Computed values

CH3EuO7S (P43) by r2SCAN+rVV10 -> minimum hydrogen–oxygen bond distance d_min 0.97 Å, minimum hydrogen–carbon bond distance d_min 1.10 Å, minimum carbon–oxygen bond distance d_min 1.26 Å, minimum sulfur–oxygen bond distance d_min 1.46 Å, minimum europium–oxygen bond distance d_min 2.31 Å
Al1 Ge1 Mn1 (Cm) by r2SCAN -> elastic modulus c44 86.3 GPa, elastic modulus c55 81.7 GPa, elastic modulus c66 93.1 GPa, elastic modulus c15 -15.6 GPa, elastic modulus c25 -10.8 GPa, elastic modulus c35 12.1 GPa
Cl4 I2 K2 Tc1 (C2/m) by r2SCAN+rVV10 shifted to the HSE06 gap -> RI at 589 nm (along b) 2.12, index of refraction at 589 nm for light polarized 17° from the c-axis 2.12, n (λ = 589 nm, E at 52° to a) 2.55
CsFeF6 (R-3m), on the lattice of CsOsF6 by HSE06 -> calculated E_gap 4.13 eV
Ga1 La2 Zn1 (Fm-3m) by r2SCAN -> G 26.1 GPa, E 67.1 GPa, Poisson's ratio 0.28, density 6.42 g cm⁻³, incompressibility K 51.7 GPa, universal elastic anisotropy (A_U) 0.55
O3-type NaCrS2 (R-3m) by r2SCAN and HSE06 -> frequency of the highest polar LO mode 369 1/cm
BaMgRhSi (P4/nmm) by r2SCAN -> mean net atomic charge of Ba from Bader analysis 1.19 e, mean net atomic charge of Mg from Bader analysis -0.32 e, mean net atomic charge of Rh from Bader analysis -1.03 e, mean net atomic charge of Si from Bader analysis 0.16 e
Y6ZnGe2S14 (P3) by r2SCAN -> E_above_hull 11 meV/atom, cohesive energy (E_coh) 5.02 eV per atom, density 4.07 g cm⁻³
Hf1 Mo1 P1 (P-62m) by r2SCAN -> Drude plasma frequency 2.6 eV, v_F,rms 0.35 ×10⁶ m/s, N_↑(E_F) + N_↓(E_F) 0.33 per eV per atom, λ_e-ph 0.27, electron–phonon transport coupling constant λ_tr 0.28, λ_tr-weighted median phonon energy 22 meV
Fe5 Ge1 (Cmmm) by r2SCAN with spin–orbit coupling -> spin-only saturation magnetization μ₀M_s 2.10 T
a-SiO (atomic ratio Si:O = 33.3:66.7), substitutional palladium on the silicon site (Pd_Si), mean over sites by HSE06 (remark: this method missed its lab check; a learned potential made the glass; HSE06 spreads holes too much in silica) -> ε_vert(-1→-2) − E_VBM 6.51 eV, vertical charge transition level below the CBM, charge -1 to -2 0.98 eV, ε_vert(-2→-1) − E_VBM 3.75 eV, vertical charge transition level below the CBM, charge -2 to -1 3.74 eV
YHf3Rh4 (R-3m) by r2SCAN (remark: metallic, and in good metals electrons carry most of the heat) -> bulk modulus divided by modulus of rigidity 2.57, P-wave velocity V_P 4.03 km s⁻¹, shear wave velocity 2.04 km s⁻¹, mean sound speed 2.29 km s⁻¹, Θ_D 257 K, theoretical minimum κ_L 0.64 W/(m K)
NiRu (Pmmn) by r2SCAN (remark: the magnetic order is undecided) -> magnetic moment 0.00 μB/atom
O5 Rb1 Ti1 U1 (C2/c) by r2SCAN+U -> calculated E_gap 2.49 eV
Ba3 Fe2 O7 (I4/mmm) by r2SCAN+U -> magnetic moment 0.67 μB/atom
HfTeSe (C2/m), -0.75% biaxial strain in the (100) plane by HSE06+D3(BJ) (remark: doubtful) -> calculated smallest direct gap 0.527 eV
Hg4 Se2 Te3 Zn1 (I-4m2), +0.5% biaxial strain in the (001) plane by HSE06 -> calculated E_gap 0.18 eV
Cu1 Ga5 Pd1 (C2/c) by r2SCAN -> cell volume per atom 16.5 Å3/atom
t-AlF3, native fluorine interstitial (F_i) by HSE06 -> (+/0) charge transition level above the VBM 1.14 eV, (+/0) charge transition level below the CBM 8.88 eV, (0/−) charge transition level above the VBM 3.62 eV, (0/−) charge transition level below the CBM 6.41 eV
Ta5CrMn4 (P4/mmm) by r2SCAN -> elastic modulus c11 473 GPa, elastic modulus c12 136 GPa, elastic modulus c13 128 GPa, elastic modulus c33 449 GPa, elastic modulus c44 96.4 GPa, elastic modulus c66 97.0 GPa
Ga3 In1 Se4 (P63mc) by r2SCAN+rVV10 -> effective mass of electrons in the (001) plane 0.14 mₑ, electron effective mass m_e* along the c direction 0.15 mₑ
Cl8 Na2 Sn1 U1 (P2/m) by r2SCAN+U shifted to the HSE06 gap -> calculated absorption onset energy minus bandgap 0.60 eV, threshold energy for direct absorption of 10 per micrometer 4.70 eV, absorption coefficient at 589 nm from direct transitions 0.00 per μm, photovoltaic efficiency limit of a 0.5 μm film from direct optical transitions 5.6 %
C1 Tc2 (P63/mmc) by r2SCAN -> ω_p 6.09 eV, square root of the mean-square Fermi velocity 7.07 ×10⁵ m/s, ρ_0λ product 9.69 ×10⁻¹⁶ Ω m², minimum unscreened plasma frequency 4.94 eV, Drude plasma energy (maximum over directions) 7.91 eV, ρλ product along the best axis 5.99 ×10⁻¹⁶ Ω m²
ZnInGaO4 (R3m), Mn on Zn's site by DD-RSH-CAM -> full width at half maximum of the emission band at 300 K for hole capture at charge 0 0.77 eV
Si1 Te2 Zr6 (P-62m) by r2SCAN -> imaginary part of the interband dielectric function at 3 eV 13, imaginary part of the interband dielectric function at 5 eV 9.5
Bi1 Pd5 Se2, 2D form by PBEsol -> DOS near E_F (about ±0.4 eV) 0.600 states/eV per atom
B3 O6 Y1 (Ibam), substitutional fluorine on the oxygen site (F_O), site 8j at 0.07 0.16 0 by r2SCAN with HSE06 band edges -> (+/−) charge transition level above the VBM 4.57 eV, (+/−) charge transition level below the CBM 2.36 eV
Ba3 In2 O9 Te1 (P-3m1) by r2SCAN -> incompressibility 133 GPa
Br7 S1 Ta3 (Cm), at 300 K by r2SCAN+rVV10 -> percentage ratio of third-order to harmonic forces under classical thermal sampling 15, percentage contribution of four-phonon processes to the scattering of heat-carrying phonons 4, coherence contribution to lattice thermal conductivity in percent 1
L12 Ni3Mn (Pm-3m) by PBEsol -> magnetic moment 1.13 μB/atom; vs measured: saturation moment per atom 1.1 μB (Cu3Au type, 0 K, ordered)
CsUCl6 (R-3m) by r2SCAN+U -> unsigned on-site spin magnetic moment (U, w/ SOC) 1.02 μ_B
Ge1 O8 P2 Sr1 (C2/m) by r2SCAN -> elastic modulus c11 141 GPa, elastic modulus c12 71.1 GPa, elastic modulus c13 28.5 GPa, elastic modulus c22 287 GPa, elastic modulus c23 57.5 GPa, elastic modulus c33 142 GPa